Simulation summary

Within r2SCAN meta-GGA, Hf2Ni6Pt (C2/m, #12) is found to have an ω_p of 3.45 eV, a Fermi velocity v_F (rms) of 2.86 ×10⁵ m/s, a product of electrical resistivity ρ and carrier mean free path λ of 12.8 ×10⁻¹⁶ Ω m², an ω_p,min of 3.22 eV, a largest intraband plasma frequency of 3.72 eV and a ρ × λ (best axis) of 10.7 ×10⁻¹⁶ Ω m².

Within r²SCAN+rVV10, Sn2GeO6 (P42/mnm, #136) is found to have a ρ_calc of 6.79 g/cm³, a formation energy ΔE_cp relative to the most competing phases of 27 meV per atom and a cohesive energy of 5.03 eV per atom.